Simulation summary

According to DFT-PBEsol, monoclinic In₆Sn intermetallic (No. 12) has a cell volume V (Z = 2) of 360.7 Å³.